Calculated properties

r2SCAN+rVV10 run on Cs2LiCrBr6 (space group P-3m1, No. 164) finished: formation enthalpy = -1.67 eV/atom
r2SCAN+rVV10 run on Rb3B2C6 (space group R-3m, No. 166) finished: net spin moment = 0.00 μB per atom
r2SCAN meta-GGA run on YbAg (space group Pnma) finished: formation enthalpy = -0.34 eV/atom
HSE06 hybrid DFT run on Rb2Zn4As3H (space group P-3m1, No. 164) finished: calculated band gap = 0.74 eV
r2SCAN meta-GGA run on MgZrH4 (space group P4/mmm, No. 123) finished: net spin moment = 0.00 μB per atom
r2SCAN+rVV10 run on holmium lithium fluoride (LiHoF4) (space group Cmmm, No. 65) finished: bulk modulus B = 102 GPa
DFT (PBE) run on barium yttrium tantalate (Ba2YTaO6) (space group Fm-3m, No. 225) finished: density ρ = 6.90 g/cc, energy relative to competing phases = -51 meV per atom, energy of cohesion = 6.66 eV/atom
r2SCAN, of the electrons alone, at long wavelengths run on ZnIBr3 (space group Fddd, No. 70) finished: Δn = 0.743, refraction index = 2.050
DFT (PBEsol) run on hcp aluminium finished: cell length a = 2.817 angstrom, lattice constant c = 4.753 angstrom, density ρ = 2.744 g/cc, mean NN distance = 2.817 angstrom, Al–neighbour distance averaged over the 12 closest atoms = 2.848 angstrom [lab value: Al (fcc, Fm-3m): density 2.7 g/cm³]
DFT (PBEsol) run on TaMo2B6 (space group R-3m, No. 166) (remark: doubtful: the cell and its end members may not have kept one structure) finished: excess enthalpy over a mechanical mixture of P6/mmm TaB2 and P6/mmm MoB2 = -12.67 meV per atom
PET-MAD-S 1.6 (machine-learned potential) run on KNa2Sb (space group Fm-3m), at 6 GPa finished: cell volume per atom = 23.5 Å3/atom
r2SCAN meta-GGA run on NaMgAlI6 (space group P-1) finished: cell volume per atom = 39.8 Å3/atom
DFT (PBEsol) run on Sc3AlN4 (space group R-3m, No. 166) finished: cell volume per atom = 10.5 Å3/atom
HSE06 hybrid DFT run on ScTlS2 (space group P63/mmc), (11-20) surface, 9.3 Å film finished: calculated minimum direct energy gap = 2.260 eV
r2SCAN+rVV10 run on NaH2P3O6F6 (space group Cc, No. 9) finished: density ρ = 2.15 g/cc, energy of cohesion = 4.54 eV/atom
DFT (PBEsol) run on rock-salt ScSe (space group Fm-3m) finished: D(E) averaged from about 0.2 eV below to about 0.2 eV above E_F = 0.589 states/eV per atom, ⟨v_F⟩ = 6.707 10⁵ m/s, Hill shear modulus = 43.59 GPa, E_VRH = 112.8 GPa, second-order elastic constant C11 = 223.6 GPa, second-order elastic constant C12 = 25.43 GPa